First-principles data

Crystal, Symmetry, Functional, Result
orthorhombic ordered Mg₀.₅Zn₀.₅O, Fmm2, GGA-PBEsol, conventional cell volume (64 atoms) 758.9 Å³
orthorhombic CsNb₃O₈, Cmcm, HSE, conventional cell volume (48 atoms) 787.7 Å³
cubic Hf₃Ge, Pm-3m, PET-MAD-S 1.6 (machine-learned potential), conventional cell volume 78.28 Å³; number of formula units Z 1; volume per atom 19.57 Å³
monoclinic Lu₃Sc₃P₂As₃Sb, Cm, HSE12s, conventional cell volume 530.3 Å³; number of formula units Z 2
LuMnC2, Pnma, r²SCAN, conventional cell volume (16 atoms) 180.0 Å³
tetragonal MnBeZn₂S₄, I-42m, GGA-PBEsol, conventional cell volume (Z = 2) 290.9 Å³
Sr2AgAu6Ga, C2/m, r²SCAN, conventional cell volume (Z = 2) 473.0 Å³; volume per atom 23.65 Å³
tetragonal LiAlSe₂, P-4m2, PET-MAD-S 1.6 (machine-learned potential), conventional cell volume (4 atoms) 91.73 Å³